Computed values

Task: estimate the r2SCAN result for Pt3Si (space group C2/m).
Answer: conventional cell volume (Z = 4) 238.2 Å³ and volume per atom 14.89 Å³

Q: What does r2SCAN give for NiCoTbSi6 (space group Cmcm)?
A: The unit-cell volume is 546.1 Å³ and the number of formula units Z is 4.

Q: What does PBEsol give for In2AlPSb2 (space group Imm2)?
A: The volume of the conventional unit cell is 352.2 Å³, the number of atoms in the cell is 12 and the volume per atom is 29.35 Å³.

Q: What does PBEsol give for Ta2Tl4S11 (space group P-1)?
A: The conventional cell volume (Z = 2) is 852.4 Å³.

Q: What does PBEsol give for Ga2NP (space group Pmn2_1)?
A: The unit cell volume (8 atoms) is 122.1 Å³.

Q: What does HSE06 give for Mn2CSb (space group P63/mmc) (remark: doubtful)?
A: The unit cell volume is 127.4 Å³, the number of atoms in the cell is 8 and the volume per atom is 15.92 Å³.

Task: estimate the PBEsol result for Mg2CaSb2 (space group P-3m1).
Answer: conventional cell volume (5 atoms) 139.3 Å³

Q: What does revPBE0 give for NiMnF6 (space group R-3)?
A: The unit cell volume (hexagonal axes) is 305.9 Å³ and the number of atoms in the cell is 24.

Q: What does SevenNet-0 (machine-learned potential) give for In8Ag (space group I4/mmm)?
A: The unit cell volume is 473.5 Å³ and the number of atoms in the cell is 18.

Q: What does rVV10 give for BeS (space group P42/mnm)?
A: The unit cell volume is 122.3 Å³ and the number of atoms in the cell is 8.

Q: What does r2SCAN give for TlSbF6 (space group R-3)?
A: The unit cell volume (hexagonal axes) is 380.6 Å³ and the number of formula units Z is 3.

Q: What does r2SCAN+U give for Na2CuScF7 (space group Pnma)?
A: The unit cell volume is 550.0 Å³ and the number of atoms in the cell is 44.